{"compound": "Ho2Tm2Ir3", "space_group": "R-3m", "method": "r²SCAN", "atomic volume [Å³ per atom]": 21}
{"compound": "CsAuSe3", "space_group": "C2/c", "method": "r2SCAN+rVV10", "5p-projected electron count per Cs site in the occupied bands": 6.0, "occupied Cs 5p band centre relative to the VBM [eV]": -8.29, "5d-projected electron count per Au site in the occupied bands": 9.6, "occupied Au 5d band centre relative to the VBM [eV]": -3.37, "4p-projected electron count per Se site in the occupied bands": 4.4, "occupied Se 4p band centre relative to the VBM [eV]": -2.77}
{"compound": "CuPt-ordered In2AsP", "system": "In-site vacancy, crystallographic site 3a located at 0, 0, 0", "method": "r2SCAN+rVV10 with HSE06 band edges", "remark": "further charges may be stable", "zero-phonon line for hole capture in charge state -3 [eV]": 0.66, "structural relaxation energy after a defect of charge -3 captures a hole [eV]": 0.06, "peak emission energy E_em for hole capture at charge -3 (if radiative) [eV]": 0.60, "spectral width of the emission at T = 300 K (h⁺ capture, initial q = -3) [eV]": 0.13}
{"compound": "CdSbS2Cl", "space_group": "Pnma", "method": "r²SCAN", "maximum polar LO phonon wavenumber [cm^-1]": 340}
{"compound": "Zr2Ni2GaSb", "space_group": "I-42d", "method": "r²SCAN", "E above hull [meV atom⁻¹]": 0.0, "cohesive energy (E_coh) [eV/atom]": 5.14, "ρ_calc [g/cm^3]": 7.55, "formation energy with SOC [eV/atom]": -0.791}
{"compound": "Y3InO6(14-50) surface", "space_group": "R-3", "system": "terminated by O over YO", "method": "r²SCAN", "occupied surface-state energy relative to the VBM [eV]": 0.80, "onset of empty surface states below the bulk CB edge [eV]": 1.18, "isotropic surface stress f (tensile positive) [N/m]": 0.5}
{"compound": "Hf5Te4", "space_group": "I4/m", "method": "r²SCAN", "magnetization M [Bohr magnetons per atom]": 0.0}
{"compound": "TeF6", "space_group": "Im-3m", "system": "at 6 GPa", "method": "evGW0@r2SCAN", "calculated electronic band gap [eV]": 11.1}
{"compound": "CsMnSn3O8", "space_group": "P1", "method": "r2SCAN+U", "hole eff. mass (26° from bc-plane normal) [m₀]": 3.5, "effective mass of holes at an angle of 10° to [01−1] [m₀]": 8.9, "effective mass of holes at an angle of 10° to [111] [m₀]": 31}
{"compound": "RuCo6(10-11) surface", "space_group": "R-3", "system": "4.1 Å thin film", "method": "HSE06", "near-Fermi-level density of states (DOS, window half-width ≈ 0.2 eV) [states/eV per atom]": 0.118, "spin polarization near the Fermi level [%]": 58.95, "maximum local spin moment [Bohr magnetons]": 2.320}
{"compound": "orthorhombic InI(010) deposited on 4H SiC(10-10)", "method": "r2SCAN+rVV10", "work of separation [J m⁻²]": 1.14, "d_min (film–substrate) [Å]": 2.25, "potential step due to the interface dipole [eV]": -0.85}
{"compound": "BeCdSn2As4", "space_group": "I-4", "method": "r2SCAN+rVV10", "modulus of rigidity (G) [GPa]": 34.0, "E-modulus [GPa]": 86.6, "Poisson's ratio": 0.27, "ρ_calc [g/cm^3]": 5.51, "incompressibility K [GPa]": 63.6, "universal elastic anisotropy index": 0.55}
{"compound": "Ca2AsH", "space_group": "P4/nmm", "method": "r2SCAN shifted to the HSE06 gap", "calculated blueshift of the absorption onset from the bandgap [eV]": 0.79, "E_onset (direct absorption, α = 10/μm) [eV]": 2.83, "α at 589 nm (direct transitions only) [per μm]": 0.00, "ideal solar cell efficiency for a 0.5 μm thick absorber with direct absorption only [%]": 10.2}
{"compound": "L12 ScAl3", "space_group": "Pm-3m", "method": "HSE06 with spin–orbit coupling", "intrinsic conductivity per unit relaxation time (σ/τ) at T = 300 K [×10¹⁸ per Ω m s]": 820, "intrinsic conductivity per unit relaxation time (σ/τ) at T = 600 K [×10¹⁸ per Ω m s]": 810, "intrinsic conductivity per unit relaxation time (σ/τ) at T = 900 K [×10¹⁸ per Ω m s]": 810}
{"compound": "cubic BP(110) covered by cubic GaN(110)", "method": "r2SCAN+rVV10 with HSE06 band edges", "ΔE_v (GaN relative to BP) [eV]": -1.97, "ΔE_c (GaN relative to BP) [eV]": -0.917}
{"compound": "BiCuIO6", "space_group": "C2/c", "method": "HSE06", "maximum absolute local magnetic moment on Cu (atomic-sphere integration) [Bohr magnetons]": 0.77}